Computed values

When TaOBr2I (space group C2/m) is calculated with r2SCAN+D3(BJ), the unit-cell volume is 556.2 Å³ and the number of atoms in the cell is 20.
We ran DFT (LDA) on tetragonal NaK2Cl3 (space group I4/mmm, No. 139) and found that its cell volume is 309.9 Å³, its number of atoms in the cell is 12 and its volume per atom is 25.82 Å³.
We ran DFT-HSE06 on Mg2CdZnTeSe3 (space group Pmm2) and found that its unit-cell volume (8 atoms) is 221.7 Å³ and its volume per atom is 27.71 Å³.
We ran DFT-r2SCAN on orthorhombic LuTcB4 (space group Cmmm, No. 65) and found that its unit cell volume (Z = 4) is 239.3 Å³.
When orthorhombic In3GaAs2Sb2 (space group Pmm2, No. 25) is calculated with N12, the volume of the unit cell is 238.8 Å³ and the number of formula units Z is 1.
When MgZr2Rh5B2 (space group P4/mbm) is calculated with DFT-r2SCAN, the cell volume V (20 atoms) is 274.2 Å³.
We ran DFT-r2SCAN on tetragonal BaCrNiAs2 (space group I-4m2, No. 119) and found that its cell volume is 210.9 Å³ and its number of formula units Z is 2.
When monoclinic MgZn2O3 (space group Cc, No. 9) is calculated with DFT-HSE06, the cell volume (24 atoms) is 285.4 Å³ and the volume per atom is 11.89 Å³.
When monoclinic ZrMo2Se4Te2 (space group Cm, No. 8) is calculated with r2SCAN+rVV10, the volume of the conventional unit cell (Z = 2) is 428.1 Å³.
We ran r2SCAN+SOC on NaAgAlF6 (space group C2) and found that its volume of the unit cell is 236.8 Å³ and its number of atoms in the cell is 18.
When monoclinic Li3BiSe3S (space group Cm, No. 8) is calculated with DFT-r2SCAN, the unit cell volume is 400.4 Å³ and the number of formula units Z is 2.
We ran MACE-MPA-0 (machine-learned potential) on tetragonal zinc sulphate (space group I-4, No. 82) and found that its volume of the unit cell (12 atoms) is 194.1 Å³.
When monoclinic Y2MoN3 (space group C2/m, No. 12) is calculated with DFT-r2SCAN, the cell volume V (24 atoms) is 309.1 Å³ and the volume per atom is 12.88 Å³.
We ran PBE+U on monoclinic K2Na4Mn3O6 (space group C2/c, No. 15) and found that its unit cell volume (Z = 4) is 942.0 Å³.
We ran optB88-vdW on Ge2Sb4Se3Te5 (space group R3m) and found that its unit-cell volume (hexagonal axes, 42 atoms) is 1251 Å³ and its volume per atom is 29.79 Å³.
When YCrO4 (space group I41/amd) is calculated with optB86b-vdW, the cell volume is 316.3 Å³ and the number of atoms in the cell is 24.
We ran r2SCAN+rVV10 on hexagonal NaCr3S3 (space group P63/m, No. 176) and found that its unit cell volume (Z = 2) is 252.3 Å³ and its volume per atom is 18.02 Å³.
We ran DFT-r2SCAN on orthorhombic Pd2GeSb (space group Pmc21, No. 26) and found that its cell volume V is 148.2 Å³ and its number of atoms in the cell is 8.
We ran revPBE on Al (space group Fm-3m) and found that its volume of the unit cell (4 atoms) is 66.90 Å³.
We ran DFT-r2SCAN on tetragonal Tl2Cu3GaSe4 (space group P42/mcm, No. 132) and found that its cell volume is 442.8 Å³ and its number of formula units Z is 2.
We ran DFT-r2SCAN on hexagonal SrCu3Si2 (space group P6/mmm, No. 191) and found that its unit cell volume (Z = 1) is 96.06 Å³.
We ran PET-OMat-S (machine-learned potential) on rhombohedral NaLiMnTa3O8 (space group R3m, No. 160) and found that its cell volume V (hexagonal axes, Z = 3) is 525.9 Å³.
We ran DFT-HSE06 on In4GaP4Bi (space group Imm2) and found that its unit cell volume is 533.9 Å³ and its number of formula units Z is 2.
We ran DFT-HSE06 on rhombohedral GePb8C (space group R3m, No. 160) and found that its volume of the conventional unit cell (hexagonal axes) is 1045 Å³, its number of atoms in the cell is 30 and its volume per atom is 34.84 Å³.
We ran DFT-PBEsol on rhombohedral ordered K0.5Li0.5NbO3 (space group R3, No. 146) and found that its volume of the unit cell (hexagonal axes, 30 atoms) is 371.9 Å³ and its volume per atom is 12.40 Å³.
We ran PET-OMAD-S (machine-learned potential) on β-molybdenum monoboride and found that its unit cell volume is 81.35 Å³, its number of atoms in the cell is 8 and its volume per atom is 10.17 Å³.
When orthorhombic CaNb2N4 (space group Pnma, No. 62) is calculated with DFT-r2SCAN, the volume of the conventional unit cell is 335.7 Å³, the number of atoms in the cell is 28 and the volume per atom is 11.99 Å³.
When tetragonal Hf4MnFe3 (space group P4/mmm, No. 123) is calculated with DFT-PBEsol, the volume of the unit cell (8 atoms) is 119.4 Å³.
When orthorhombic Cs2GeP2 (space group Ibam, No. 72) is calculated with HSEsol+SOC, the unit-cell volume is 663.4 Å³, the number of atoms in the cell is 20 and the volume per atom is 33.17 Å³.
We ran DFT-r2SCAN on monoclinic CoNi3Ge3Sb (space group Pm, No. 6) and found that its cell volume (8 atoms) is 114.2 Å³.
We ran r2SCAN+rVV10 on trigonal Nb2MoSe4Te2 (space group P3m1, No. 156) and found that its unit-cell volume (Z = 1) is 217.4 Å³ and its volume per atom is 24.15 Å³.
When rhombohedral Rh2PdPt (space group R3m, No. 160) is calculated with DFT-r2SCAN, the unit-cell volume (hexagonal axes) is 173.2 Å³ and the number of formula units Z is 3.